formula	symmetry	functional	result
K2ClI	R-3m	RPBE	unit cell volume (hexagonal axes) 512.3 Å³; number of formula units Z 3; volume per atom 42.69 Å³
orthorhombic potassium copper oxide KCuO	Cmcm	HSE06	volume of the conventional unit cell 264.2 Å³; number of atoms in the cell 12; volume per atom 22.02 Å³
orthorhombic cesium europium trichloride (CsEuCl₃)	Pnma	GGA-PBE	volume of the unit cell 718.4 Å³; number of atoms in the cell 20; volume per atom 35.92 Å³
monoclinic silver copper indium sulfide AgCuIn₂S₄	P2₁	r²SCAN	unit cell volume (Z = 2) 365.0 Å³
monoclinic ordered NiGe₀.₂₅Si₀.₇₅	Pm	PW91	conventional cell volume 101.7 Å³; number of atoms in the cell 8
monoclinic Ag2 S2 Si1 Te2 Zn1	C2	GGA-PBEsol	unit-cell volume 384.5 Å³; number of atoms in the cell 16
In4PAs2Sb	R3m	GGA-PBEsol	unit cell volume (hexagonal axes) 697.2 Å³; number of atoms in the cell 24; volume per atom 29.05 Å³
γ-InSe	R3m	vdW-DF2	volume of the conventional unit cell (hexagonal axes) 405.8 Å³; number of atoms in the cell 12